BaCrSn2F8 (space group P-1, triclinic), at 300 K | r2SCAN+U+rVV10 | wavenumber below which vibrational modes carry 50% of the heat current 40 cm-1 | wavenumber below which vibrational modes carry 90% of the heat current 205 cm-1
ordered Hf0.5Zr0.5O2 (space group Pc, monoclinic), complex formed by a strontium substitutional on hafnium and a strontium substitutional on hafnium, an ordered alloy | r²SCAN (remark: Sr_Hf–Sr_Hf(-4) can rearrange into a lower defect) | E_bind ((Sr_Hf–Sr_Hf) (q = -4) from Sr_Hf (q = -2) + Sr_Hf (q = -2), positive means attraction) -0.72 eV
TiAu4 (space group I4/m, tetragonal), double counting: fixed, bands: pbesol, kelvin: 600 | PBEsol+DMFT at 600 K with a fixed double counting, paramagnetic | energy gap from paramagnetic DMFT 0.0 eV | m*/m_band (DMFT) 1.33 | DMFT Sommerfeld coefficient per mole of formula units 9.5 mJ/(mol K²) | maximum single-axis long-lived local moment of the paramagnetic phase from DMFT 0.38 Bohr magnetons | max. local √⟨m_z²⟩ (DMFT) 1.69 Bohr magnetons
NbNi2 (space group Immm, orthorhombic) | PBEsol+DMFT | largest lasting magnetic moment of any d shell in the paramagnetic regime 0.081 Bohr magnetons | largest unscreened (instantaneous) d-shell local moment 1.749 Bohr magnetons | quasi-particle mass in units of the bare band mass 1.308